Simulation summary

Crystal	Space group	Theory	Result
Li2CeN2(0001) on a Cu2O(111) substrate	-	r²SCAN+rVV10 with HSE06 band edges	barrier height for holes going from Li2CeN2 to Cu2O 0.152 eV; barrier height for electrons going from Cu2O to Li2CeN2 0.878 eV
rhombohedral PaEuO4	R-3m	r²SCAN	magnetic moment at the Eu site 6.01 μ_B